formula & space group & method & result \\
\hline
Zr$_{3}$IrAl$_{3}$ & Cmcm & r2SCAN meta-GGA & states at Fermi level with spin-orbit coupling 0.57 per eV per atom; cohesive energy with spin-orbit coupling 5.50 eV/atom \\
TaNb$_{4}$Cu$_{4}$Si$_{4}$ & I4/m & r2SCAN meta-GGA & states at Fermi level with spin-orbit coupling 0.28 per eV per atom; cohesive energy with spin-orbit coupling 5.71 eV/atom \\
Nb3Ir4Ga & P4/mmm & r2SCAN meta-GGA & states at Fermi level with spin-orbit coupling 0.63 per eV per atom \\
TiCoIr6 & P4/mmm & r2SCAN meta-GGA & states at Fermi level with spin-orbit coupling 0.75 per eV per atom; cohesive energy with spin-orbit coupling 6.30 eV/atom \\
La$_{3}$YSb$_{2}$ & Ibam & r2SCAN+rVV10 & states at Fermi level with spin-orbit coupling 0.59 per eV per atom \\
SrCaBiF$_{2}$ & I4mm & r2SCAN meta-GGA & states at Fermi level with spin-orbit coupling 0.13 per eV per atom \\
W$_{3}$Mn$_{20}$C$_{6}$ & R$\bar{3}$m & r2SCAN meta-GGA & states at Fermi level with spin-orbit coupling 0.61 per eV per atom; cohesive energy with spin-orbit coupling 4.50 eV/atom \\
MgHf3Zr4N8 & R-3m & r2SCAN meta-GGA & states at Fermi level with spin-orbit coupling 0.27 per eV per atom; cohesive energy with spin-orbit coupling 6.88 eV/atom \\
PdSbS & Pca21 & r2SCAN meta-GGA & states at Fermi level with spin-orbit coupling 0.51 per eV per atom \\
Nb2WZn & P4/mmm & r2SCAN meta-GGA & states at Fermi level with spin-orbit coupling 0.33 per eV per atom; cohesive energy with spin-orbit coupling 5.48 eV/atom \\
RaMn$_{2}$Cm$_{2}$O$_{7}$ & I4/mmm & r2SCAN+U & states at Fermi level with spin-orbit coupling 0.08 per eV per atom \\
Zr4Ta3 & P6/mmm & r2SCAN meta-GGA & states at Fermi level with spin-orbit coupling 1.28 per eV per atom; cohesive energy with spin-orbit coupling 6.30 eV/atom \\
RaAc$_{2}$Mn$_{2}$O$_{7}$ & I4/mmm & r2SCAN+U & states at Fermi level with spin-orbit coupling 0.08 per eV per atom \\
CoInSn$_{3}$ & C2/m & r2SCAN meta-GGA & states at Fermi level with spin-orbit coupling 0.41 per eV per atom \\
Ce2PuTaN5 & Cmc21 & r2SCAN meta-GGA & states at Fermi level with spin-orbit coupling 0.35 per eV per atom \\
La$_{2}$Pt$_{6}$Ga & C2/m & r2SCAN meta-GGA & states at Fermi level with spin-orbit coupling 0.42 per eV per atom \\
La$_{2}$PdSn$_{2}$ & C2/m & r2SCAN meta-GGA & states at Fermi level with spin-orbit coupling 0.59 per eV per atom \\
Ni$_{7}$Pt$_{3}$ & Pmm2 & r2SCAN meta-GGA & states at Fermi level with spin-orbit coupling 1.09 per eV per atom; cohesive energy with spin-orbit coupling 4.76 eV/atom \\
SrGaTeO$_{5}$ & C2/c & r2SCAN meta-GGA & states at Fermi level with spin-orbit coupling 0.08 per eV per atom \\
Ti$_{3}$IrPtIn$_{3}$ & P$\bar{6}$ & r2SCAN meta-GGA & states at Fermi level with spin-orbit coupling 0.49 per eV per atom \\
Ir$_{2}$Al$_{5}$ & P6$_{3}$/mmc & r2SCAN meta-GGA & states at Fermi level with spin-orbit coupling 0.09 per eV per atom; cohesive energy with spin-orbit coupling 5.19 eV/atom \\
TaNb$_{2}$S$_{6}$ & C2/m & r2SCAN+rVV10 & states at Fermi level with spin-orbit coupling 0.41 per eV per atom; cohesive energy with spin-orbit coupling 5.59 eV/atom \\
LaSnSb2 & C2221 & r2SCAN+rVV10 & states at Fermi level with spin-orbit coupling 0.52 per eV per atom \\
Ti$_{2}$Pd$_{3}$Au$_{2}$ & C2/m & r2SCAN meta-GGA & states at Fermi level with spin-orbit coupling 0.63 per eV per atom \\